First-principles data

PdPtGe2Se2 (P21)
functional: a learned potential, harmonic, on a structure that the potential relaxed and DFT didn't
highest phonon at Γ without the LO shift by a learned potential: 267 cm⁻¹
lowest phonon among the waves that double the cell (negative if imaginary) by a learned potential: 61 cm⁻¹
top of the phonon spectrum by a learned potential: 278 cm⁻¹
mean phonon frequency by a learned potential: 184 cm⁻¹
zero-point energy by a learned potential: 34.2 meV per atom
vibrational entropy at 298 K by a learned potential: 183.6 J/(mol K)